First-principles data

| crystal | symmetry | method | remark | result |
|---|---|---|---|---|
| ScMnBe$_4$ | Cmmm | DFT-r2SCAN | - | unit cell volume 139.6 Å³; number of atoms in the cell 12; volume per atom 11.63 Å³ |
| zinc-blende lithium bromide | - | DFT-r2SCAN | - | unit cell volume 202.4 Å³; number of formula units Z 4 |
| ZrWSi$_4$ | Amm2 | DFT-PBE | - | unit cell volume (12 atoms) 185.3 Å³; volume per atom 15.44 Å³ |
| TiMoTe$_4$ | Pmma | r2SCAN+rVV10 | - | unit cell volume (12 atoms) 311.9 Å³; volume per atom 25.99 Å³ |
| iron (Fe) | Fm-3m | DFT-PBE | doubtful | unit cell volume 41.24 Å³; number of atoms in the cell 4 |
| Ga$_4$AlBN$_4$Sb$_2$ | Cm | DFT-PBEsol | - | unit cell volume (Z = 2) 346.1 Å³ |
| sulfur trioxide (SO$_3$) | P6$_3$22 | DFT-r2SCAN | - | unit cell volume (8 atoms) 59.53 Å³ |
| KInIBr | P4/mmm | DFT-PBE | - | unit cell volume (Z = 1) 165.4 Å³ |
| YTiO3 | Pm-3m | PET-OMat-S (machine-learned potential) | - | unit cell volume (5 atoms) 59.07 Å³; volume per atom 11.81 Å³ |
| In4BP2Sb3 | C2 | PET-OMat-S (machine-learned potential) | - | unit cell volume (20 atoms) 474.3 Å³; volume per atom 23.72 Å³ |
| Al(AsF$_6$)F$_2$ | C2/m | DFT-r2SCAN | - | unit cell volume 535.2 Å³; number of formula units Z 4 |
| Sr$_3$AsBi | Pmmn | DFT-r2SCAN | - | unit cell volume 364.7 Å³; number of atoms in the cell 10 |